1. Bi₂HfO₄S in P2₁/c, #14: r2SCAN+rVV10, averaged at 300 K mean hole effective mass mh* 1.18 mₑ
2. K₂BeSe₂ in Ibam, #72: r2SCAN, averaged at 300 K, over all directions mean hole effective mass mh* 1.98 mₑ
3. NaTbSe2 in I41/amd: r2SCAN, averaged at 300 K, over all directions mean hole effective mass mh* 0.75 mₑ
4. ThGeO4 in I41/a: r2SCAN, averaged at 300 K, over all directions mean hole effective mass mh* 3.20 mₑ
5. YCrS₃ in Pnma, #62: r2SCAN, without spin-orbit coupling, averaged at 300 K, over all directions mean hole effective mass mh* 2.94 mₑ